First-principles data

| Compound | Symmetry | Method | Result |
|---|---|---|---|
| InYSi2O7 | C2 | rSCAN | unit-cell volume (Z = 2) 273.7 Å³ |
| Fe2CeSi2 | I4/mmm | HSE06 | unit-cell volume (10 atoms) 146.7 Å³; volume per atom 14.67 Å³ |